Calculated properties

When Zn4PSeSBr (space group I-4) is calculated with HSE06, the total spin moment per formula unit is 0.00 μB. When hexagonal titanium germanide (Ti5Ge3) (space group P63/mcm) is calculated with revPBE+D3, the total spin moment is 0.00 μB/formula unit. When tetragonal Pd4LaBaGeSi3 (space group P4/nmm) is calculated with PBEsol, the total spin moment is 0.00 μB/formula unit. We ran r2SCAN on orthorhombic MgSb2O6 (space group Pbcn) and found that its total spin moment per formula unit is 0.00 μB.